According to r2SCAN+rVV10, YGa [Cmcm, No. 63] has a cell volume of 189.2 Å³ and a number of formula units Z of 4.